Formula & Symmetry & Case & Theory & Remark & Charge-state transition level (2+/+) referenced to the VBM [eV] \\
\hline
CaTiGeO5 & C2/c & O vacancy, site 4e at 0 0.07 0.25 & DD-RSH-CAM & further charges may be stable; By its imaginary polar vibration the perfect crystal would distort at 0 K, and these numbers are for the undistorted form & 4.54 \\